Calculated properties

r2SCAN meta-GGA predicts that Eu₃ZrP₄O₁₆ (Cm) has a cell volume per atom of 12.3 A^3/atom.
r2SCAN+rVV10 predicts that MnLa₇Cl₁₂ (R-3) has a cell volume per atom of 32.1 A^3/atom.
r2SCAN meta-GGA predicts that HgLaNa₂F₈ (P-1) has a cell volume per atom of 14.4 A^3/atom.
r2SCAN meta-GGA gives Al₄AuRuY₂ (Amm2) a cell volume per atom of 19.3 A^3/atom.
r2SCAN meta-GGA predicts that a random alloy of Gd1.25Y0.75WO6 (P212121) has a cell volume per atom of 13.3 A^3/atom.
DFT (PBEsol) predicts that Y4CS3 (I4/mmm) has a cell volume per atom of 19.4 A^3/atom.
DFT (PBEsol) gives Sn₂Co₂Ag₇Sb (P-3m1) (at 12 GPa) a cell volume per atom of 15.5 A^3/atom.
r2SCAN meta-GGA gives AlGa₄In₂P₇ (R3m) a cell volume per atom of 21.8 A^3/atom.